Computed values

r²SCAN with HSE06 band edges run on CuGaTeS in No. 9, Hᵢ center, growth conditions most conducive to defect formation (remark: further charges may be stable) finished: formation energy with Fermi level at valence band top (charge +1) = 1.11 eV, formation energy with Fermi level at valence band top (charge 0) = 2.08 eV, formation energy with Fermi level at valence band top (charge -1) = 2.85 eV
DFT-r2SCAN run on Si→In substitution at the NiSi(010)/Si(001) junction interface, 1.69×10¹⁴ atoms/cm² (remark: an idealized interface; this method failed its lab check) finished: segregation energy (from the interior of Si) = -1.09 eV, segregation energy (from the interior of NiSi) = -0.56 eV, partition energy (inside NiSi less inside Si) = -0.52 eV, shift of the electron barrier (doped less clean) = 0.06 eV